First-principles data

## LaRh2Cu4 in I4/mmm
DFT (r2SCAN) results
average imaginary part of the interband relative permittivity (800–2500 nm): 50

## Sr2Pt2Au in C2/c
DFT (r2SCAN) results
average imaginary part of the interband relative permittivity (800–2500 nm): 23

## ZrTaTe4 in P-3m1
r2SCAN+rVV10 results
average imaginary part of the interband relative permittivity (800–2500 nm): 18

## Sc2RhAl in P4/mmm
DFT (r2SCAN) results
average imaginary part of the interband relative permittivity (800–2500 nm): 27

## EuHg2In in Fm-3m
DFT (r2SCAN) results
average imaginary part of the interband relative permittivity (800–2500 nm): 56

## Sc2Pd8Te in P4/mmm
DFT (r2SCAN) results
average imaginary part of the interband relative permittivity (800–2500 nm): 28

## Y2Nb2Ge2C in I4/mmm
DFT (r2SCAN) results
average imaginary part of the interband relative permittivity (800–2500 nm): 28

## La6IrPd5 in Immm
DFT (r2SCAN) results
average imaginary part of the interband relative permittivity (800–2500 nm): 13